Simulation summary

At the r2SCAN+U with 4.5 eV on Fe level, a (130) slab of MnFe<sub>3</sub>O<sub>5</sub> in Cmcm (on: anion, u: Fe 4.5) shows an anion-site hydrogen adsorption energy ΔE<sub>ads</sub> of -1.08 eV.